TiW (111) (Fd-3m) [bcc (111)] contact on IGZO (11-20) (R3m) / r²SCAN+rVV10 with HSE06 band edges (remark: this method failed a lab check: a barrier's change between two metals on one substrate) / electron barrier height: -0.09 eV / hole barrier height: 3.08 eV
Ti on AlSb(001) / r²SCAN with HSE06 band edges (remark: this method failed a lab check: a barrier's change between two contacts on one III–V crystal; this method failed a lab check: a barrier's change between two nitrides or other such compounds on Si or Ge) / electron barrier height: 0.885 eV / hole barrier height: 0.686 eV [observed: Ti on AlSb: Schottky barrier for holes 0.53 eV (p-type)]
silicon (110)/Ca5Si3 interface, with Ga segregated at the interface / r²SCAN with HSE06 band edges (remark: this method failed its lab check) / electron barrier height: 0.74 eV / hole barrier height: 0.38 eV
lead (111) on gallium nitride (10−10) (wurtzite type) / r²SCAN+rVV10 with HSE06 band edges / electron barrier height: 1.20 eV [observed: Pb on GaN: Schottky barrier for electrons 0.73 eV ((0001) face, laterally homogeneous, extrapolated to n=1, I/V)]